Simulation summary

According to r2SCAN, Sr<sub>2</sub>Ni<sub>4</sub>InAs<sub>3</sub> (space group P-4m2) has an unscreened intraband plasma energy of 4.15 eV, a lowest of the three principal unscreened plasma energies of 3.46 eV, an energy of the lowest plasmon mode of 14.78 eV, a −ε<sub>1</sub>/ε<sub>2</sub> at 633 nm of 0.40, an absorptance averaged over the solar spectrum in the opaque limit of 45 % and a visible light transmission (VLT) through a 10 nm film of 46 %.

At the r2SCAN level, BaAuInGa<sub>2</sub> (space group Imm2) shows an unscreened intraband plasma energy of 5.27 eV, a lowest of the three principal unscreened plasma energies of 4.51 eV, an energy of the lowest plasmon mode of 11.41 eV, a −ε<sub>1</sub>/ε<sub>2</sub> at 633 nm of 0.41, an absorptance averaged over the solar spectrum in the opaque limit of 38 % and a visible light transmission (VLT) through a 10 nm film of 29 %.

At the r2SCAN level, LuAgPb (space group P-62m) shows an unscreened intraband plasma energy of 1.67 eV, a lowest of the three principal unscreened plasma energies of 1.36 eV, an energy of the lowest plasmon mode of 13.26 eV, an absorptance averaged over the solar spectrum in the opaque limit of 47 %, a visible light transmission (VLT) through a 10 nm film of 18 % and a width of the hyperbolic frequency range of 0.00 eV.

According to r2SCAN, MnIr<sub>2</sub>Pt (space group P4/mmm) has an unscreened intraband plasma energy of 4.86 eV, a −ε<sub>1</sub>/ε<sub>2</sub> at 633 nm of 0.37, an absorptance averaged over the solar spectrum in the opaque limit of 28 %, a visible light transmission (VLT) through a 10 nm film of 14 % and a mean imaginary dielectric constant ε₂ due to interband transitions at wavelengths of 800 to 2500 nm of 79.

At the r2SCAN level, Hf2TiCu (space group P4/mmm) shows an unscreened intraband plasma energy of 3.36 eV, a lowest of the three principal unscreened plasma energies of 2.79 eV, an energy of the lowest plasmon mode of 17.45 eV, a −ε<sub>1</sub>/ε<sub>2</sub> at 633 nm of 0.43, an absorptance averaged over the solar spectrum in the opaque limit of 38 % and a visible light transmission (VLT) through a 10 nm film of 24 %.

At the r2SCAN level, VMoIrPt (space group Pmmm) shows an unscreened intraband plasma energy of 6.13 eV, an energy of the lowest plasmon mode of 12.95 eV, an absorptance averaged over the solar spectrum in the opaque limit of 35 %, a visible light transmission (VLT) through a 10 nm film of 10 %, a width of the hyperbolic frequency range of 0.00 eV and a mean imaginary dielectric constant ε₂ due to interband transitions at wavelengths of 800 to 2500 nm of 38.

According to r2SCAN, TiNbZnIn (space group Pmmm) has an unscreened intraband plasma energy of 4.21 eV, a lowest of the three principal unscreened plasma energies of 3.33 eV, an energy of the lowest plasmon mode of 14.65 eV, an absorptance averaged over the solar spectrum in the opaque limit of 44 %, a visible light transmission (VLT) through a 10 nm film of 25 % and a width of the hyperbolic frequency range of 0.00 eV.

According to r2SCAN, Rh<sub>2</sub>Ir<sub>2</sub>Cu (space group P-3m1) has an unscreened intraband plasma energy of 6.94 eV, a lowest of the three principal unscreened plasma energies of 5.15 eV, a −ε<sub>1</sub>/ε<sub>2</sub> at 633 nm of 0.75, an absorptance averaged over the solar spectrum in the opaque limit of 23 %, a visible light transmission (VLT) through a 10 nm film of 14 % and a width of the hyperbolic frequency range of 0.00 eV.

According to r2SCAN, V<sub>2</sub>Rh<sub>5</sub>Ir (space group Amm2) has an unscreened intraband plasma energy of 4.97 eV, a lowest of the three principal unscreened plasma energies of 4.87 eV, an energy of the lowest plasmon mode of 10.28 eV, an absorptance averaged over the solar spectrum in the opaque limit of 31 %, a visible light transmission (VLT) through a 10 nm film of 5 % and a width of the hyperbolic frequency range of 0.00 eV.

According to r2SCAN, YRh6Ga5 (space group Cmmm) has an unscreened intraband plasma energy of 3.71 eV, a lowest of the three principal unscreened plasma energies of 3.47 eV, an energy of the lowest plasmon mode of 18.19 eV, an absorptance averaged over the solar spectrum in the opaque limit of 49 %, a visible light transmission (VLT) through a 10 nm film of 26 % and a width of the hyperbolic frequency range of 0.00 eV.

According to r²SCAN+rVV10, YTeSe (space group Immm) has an unscreened intraband plasma energy of 4.16 eV, a lowest of the three principal unscreened plasma energies of 0.34 eV, an energy of the lowest plasmon mode of 2.52 eV, an onset of interband transitions of 0.37 eV, a transparency window width above the plasmon energy of 0.00 eV and an absorptance averaged over the solar spectrum in the opaque limit of 60 %.

At the r2SCAN level, CrFeIr6 (space group P4/mmm) shows an unscreened intraband plasma energy of 5.58 eV, a lowest of the three principal unscreened plasma energies of 5.31 eV, a −ε<sub>1</sub>/ε<sub>2</sub> at 633 nm of 0.23, an absorptance averaged over the solar spectrum in the opaque limit of 27 %, a visible light transmission (VLT) through a 10 nm film of 9 % and a width of the hyperbolic frequency range of 0.00 eV.

According to r2SCAN, Heusler Co<sub>2</sub>HfSn has an unscreened intraband plasma energy of 3.26 eV, an energy of the lowest plasmon mode of 17.80 eV, an absorptance averaged over the solar spectrum in the opaque limit of 55 %, a visible light transmission (VLT) through a 10 nm film of 19 % and a mean imaginary dielectric constant ε₂ due to interband transitions at wavelengths of 800 to 2500 nm of 7.7.

At the r2SCAN level, TmMgIn (space group P-62m) shows an unscreened intraband plasma energy of 2.06 eV, a lowest of the three principal unscreened plasma energies of 1.76 eV, an energy of the lowest plasmon mode of 12.41 eV, a −ε<sub>1</sub>/ε<sub>2</sub> at 633 nm of 0.19, an absorptance averaged over the solar spectrum in the opaque limit of 39 % and a visible light transmission (VLT) through a 10 nm film of 18 %.

According to r2SCAN, Sc3CuSi2 (space group Pnma) has an unscreened intraband plasma energy of 1.85 eV, a lowest of the three principal unscreened plasma energies of 1.73 eV, an energy of the lowest plasmon mode of 15.29 eV, a −ε<sub>1</sub>/ε<sub>2</sub> at 633 nm of 0.01, an absorptance averaged over the solar spectrum in the opaque limit of 48 % and a visible light transmission (VLT) through a 10 nm film of 28 %.